DFT results

r2SCAN+rVV10 predicts that PdGe2Te4 (R-3m) has an energy of formation of -0.18 eV per atom.

DFT-r2SCAN gives LaAgSi (P-6m2) an energy of formation of -0.58 eV per atom.

DFT-r2SCAN gives Ba2Sr2NiFeMo2O12 (Pmmm) an energy of formation of -2.54 eV per atom.

r2SCAN+rVV10 gives a random alloy of Ge0.75Ag0.25S (Pnma) (remark: The cell didn't keep the structure that is given, since its atoms moved up to 1.5 Å from their sites and it was strained by 4%, so its values are those of a distorted form) an energy of formation of -0.20 eV per atom.

r2SCAN+rVV10 predicts that tetragonal Nb-Co-Ga compound NbCoGa2 (P4/mmm) has an energy of formation of -0.28 eV per atom.

rSCAN predicts that tetragonal Nb-Al compound Nb2Al (I4/mmm) (remark: doubtful: it includes the strain energy of another functional's geometry) has an energy of formation of -0.20 eV per atom.

DFT-r2SCAN gives monoclinic Ta-Nb-Mo compound Ta4Nb4Mo3 (C2/m) an energy of formation of -0.07 eV per atom.

DFT-PBEsol gives Ti3Mo3Al2 (R32) an energy of formation of -0.27 eV per atom.

r2SCAN+rVV10 predicts that tetragonal thallium uranium telluride Tl4UTe5 (I4/m) has an energy of formation of -0.47 eV per atom.

DFT-r2SCAN gives InRe3N6 (P63/mcm) an energy of formation of -0.15 eV per atom.

r2SCAN+rVV10 predicts that monoclinic BrF2RbSn (P21/m) has an energy of formation of -2.23 eV per atom.

PBE+D3 predicts that orthorhombic N8Si5Sr2 (Pmn21) has an energy of formation of -1.29 eV per atom.